KAuO2 (C2/m) was studied in TASK, where its calculated E_gap equals 1.97 eV. Within PBEsol, Pt7Sn (Fm-3m) is found to have a calculated E_gap of 0.00 eV. Within r2SCAN+rVV10, C11H10BrNO2 (P21) is found to have a calculated E_gap of 3.09 eV. orthorhombic neodymium gallate was studied in B3LYP (remark: 4f levels left out), where its calculated E_gap equals 5.47 eV. Measurements on it find a band gap of 3.8 eV (single crystal). Within HISS, Pt2InF8 (C2/m) (+3% biaxial strain in the (010) plane, other dimensions held) is found to have a calculated E_gap of 0.00 eV. LaGa6Pd (P4/mmm) was studied in HISS, where its calculated E_gap equals 0.00 eV. Hg4CdAs2I4 (P21) was studied in r2SCAN+rVV10, where its calculated E_gap equals 1.09 eV. Within PBEsol, CeCoSb2 (P4/nmm) (+0.8% biaxial strain in the (110) plane) is found to have a calculated E_gap of 0.00 eV. SrCaIrPtSn4 (Amm2) (+1% biaxial strain in the (001) plane) was studied in r2SCAN, where its calculated E_gap equals 0.00 eV. Within MS1, Ca3SeC3 (Cmmm) is found to have a calculated E_gap of 0.65 eV. Within v2-sregTM, ordered FeSi0.5Ge0.5 (P21) is found to have a calculated E_gap of 0.00 eV. LiTlBr2Cl2 (Cm) (1 + 1 superlattice) was studied in LDA, where its calculated E_gap equals 1.13 eV.